We ran TASK on C18H16S2 [P21/c] (at 3 GPa) (remark: doubtful) and found that its directionally averaged hole effective mass (harmonic mean) is 2.687 mₑ. When CdIrNiGa [F-43m] is calculated with r2SCAN-L, the cell volume per atom is 15 Å³/atom. We ran DFT (PBEsol) on intermetallic Ti₃RePd₂ [P4/mmm, #123] and found that its lowest Γ-point phonon frequency excluding acoustic modes (imaginary reported as negative) is 82.03 cm^-1. We ran r2SCAN+rVV10 on amorphous B₇₄N₂₆ (2.911 g/cm3) (remark: a learned potential made the glass; this method failed its lab check; its conductivities tend to be low) and found that its Allen–Feldman thermal conductivity κ_AF at T = 100 K is 0.492 W/m·K, its Allen–Feldman thermal conductivity κ_AF at T = 150 K is 0.935 W/m·K, its Allen–Feldman thermal conductivity κ_AF at T = 200 K is 1.37 W/m·K, its Allen–Feldman thermal conductivity κ_AF at T = 250 K is 1.74 W/m·K, its Allen–Feldman thermal conductivity κ_AF at T = 400 K is 2.48 W/m·K and its Allen–Feldman thermal conductivity κ_AF at T = 500 K is 2.75 W/m·K. We ran r2SCAN + SOC on electrons in inverse spinel Zn2SnO4 [Imma] and found that its maximum PF/τ at 300 K is 2.0 ×10¹⁰ W/(m K² s), its maximum PF/τ at 600 K is 5.6 ×10¹⁰ W/(m K² s) and its maximum PF/τ at 900 K is 10 ×10¹⁰ W/(m K² s). When holes in RbSbO₂ [C2/c, #15] is calculated with r2SCAN + SOC, the Seebeck coefficient at 900 K and a carrier concentration of 1e+18 cm⁻³ is 809 μV K⁻¹, the Seebeck coefficient at 900 K and a carrier concentration of 1e+19 cm⁻³ is 610 μV K⁻¹, the Seebeck coefficient at 900 K and a carrier concentration of 1e+20 cm⁻³ is 412 μV K⁻¹ and the Seebeck coefficient at 900 K and a carrier concentration of 1e+21 cm⁻³ is 210 μV K⁻¹. When ordered BeBr₁.₅Cl₀.₅ [Cm, #8] is calculated with r2SCAN+rVV10, the E_above_hull is 7 meV atom⁻¹, the cohesive energy (E_coh) is 3.53 eV atom⁻¹ and the mass per unit volume is 3.21 g/cm³. We ran r2SCAN meta-GGA on Lu₁₅YO₂₄ (lutetium yttrium oxide) [C2, #5] and found that its electron occupation of the 2p subshell per oxygen atom is 4.9 and its centre of gravity of the occupied O 2p states with respect to the top of the valence band is -2.07 eV.